First-principles data

With r2SCAN+rVV10, we obtain for Rb2AgBrCl3 (Amm2) a unit cell volume of 466.6 Å³, a number of atoms in the cell of 14 and a volume per atom of 33.33 Å³.
With MACE-MPA-0 (machine-learned potential), we obtain for Ta2Ti3NbMo10 (Amm2) a unit cell volume (Z = 2) of 519.1 Å³.
With HSE06+D3, we obtain for SrTl2O2 (R-3m) a unit cell volume (hexagonal axes) of 312.2 Å³, a number of atoms in the cell of 15 and a volume per atom of 20.81 Å³.
With PET-OMAD-S (machine-learned potential), we obtain for MoSiAs (P4/nmm) a unit cell volume (6 atoms) of 90.44 Å³.
With r2SCAN, we obtain for GdLu3O6 (Ia-3) a unit cell volume of 1147 Å³ and a number of formula units Z of 8.
With PBEsol, we obtain for K2CdCl2Br2 (I4/mmm) a unit cell volume of 434.1 Å³, a number of formula units Z of 2 and a volume per atom of 31.01 Å³.
Calculations on Zn7Ge(SH)8Cl8 (P1) with r2SCAN yield a unit cell volume (Z = 1) of 681.6 Å³ and a volume per atom of 21.30 Å³.
With optPBE-vdW, we obtain for Cd3S2Te (P-3m1) a unit cell volume of 284.2 Å³ and a number of formula units Z of 2.
With r2SCAN, we obtain for Sr6Sb2O11 (P1) a unit cell volume (19 atoms) of 306.1 Å³.
With r2SCAN+U, we obtain for Fe2TeO6 (P42/mnm) a unit cell volume of 194.6 Å³ and a number of atoms in the cell of 18.
With PBE+D3(BJ), we obtain for wurtzite gallium(III) antimonide (P6_3mc) a unit cell volume of 115.2 Å³, a number of formula units Z of 2 and a volume per atom of 28.79 Å³.
Calculations on WCuAl2 (I4/mmm) with LDA yield a unit cell volume (8 atoms) of 110.4 Å³.
With r2SCAN+rVV10, we obtain for In5AlCl8 (F-43m) a unit cell volume of 1900 Å³ and a number of formula units Z of 4.
With PET-OMat-S (machine-learned potential), we obtain for FeCoPt3Ni4 (Cm) a unit cell volume (Z = 2) of 227.5 Å³ and a volume per atom of 12.64 Å³.
Calculations on boron monophosphide (P6_3mc) with PBE yield a unit cell volume (8 atoms) of 94.00 Å³.
Calculations on barium vanadium trisulfide (Pm-3m) with PBEsol yield a unit cell volume (Z = 1) of 102.0 Å³ and a volume per atom of 20.41 Å³.
With r2SCAN+U, we obtain for Mg14FeSnSi8O32 (P-1) a unit cell volume of 597.0 Å³ and a number of atoms in the cell of 56.
With HSE12, we obtain for Ag2CuPS4 (I-4) a unit cell volume of 323.8 Å³ and a number of atoms in the cell of 16.
Calculations on MgCdZn2Se4 (Pmm2) with HSE06 yield a unit cell volume of 202.1 Å³ and a number of formula units Z of 1.
With HSE06, we obtain for TlMn15S15Cl (R3m) a unit cell volume (hexagonal axes) of 1766 Å³ and a number of formula units Z of 3.
With AM05, we obtain for Fe4O5 (Cmcm) a unit cell volume of 340.6 Å³ and a number of formula units Z of 4.
With PET-OMat-S (machine-learned potential), we obtain for Rb2PbAs2 (Ibam) a unit cell volume of 799.6 Å³, a number of formula units Z of 4 and a volume per atom of 39.98 Å³.
With SevenNet-l3i5 (machine-learned potential), we obtain for Lu2Ni4InSi3 (P-4m2) a unit cell volume (10 atoms) of 154.0 Å³.
With PET-OMat-S (machine-learned potential), we obtain for Fe6SnGe (P4/mmm) a unit cell volume of 102.8 Å³ and a number of atoms in the cell of 8.